Computed values

GGA-PBEsol predicts that LuCr$_2$AlO$_6$ (R3) (on the lattice of ScCr2AlO6) has a calculated band gap of 1.4 eV.